r²SCAN+rVV10 gives ZnSnS [P3, #143] a magnetic moment of 0.00 μB/formula unit.

r2SCAN predicts that Sc2Mo [P4/nmm, #129] (remark: the magnetic order is undecided) has a magnetic moment of 0.62 μB/formula unit.

r2SCAN predicts that FeRh4Al3 [Im-3m, #229] has a magnetic moment of 0.00 μB/formula unit.

r2SCAN predicts that Ba4Mn3N6 [Pbcn, #60] has a magnetic moment of 0.00 μB/formula unit.